CsBa₂O₆At (space group R3̄, #148)
functional: HSE06
unit cell volume (hexagonal axes): 597.2 Å³
number of formula units Z: 3